Formula  Space group  Functional  Elastic Debye temperature θ_D [K]
Al2MoO6  P-31m, trigonal  DFT-PBEsol  917.1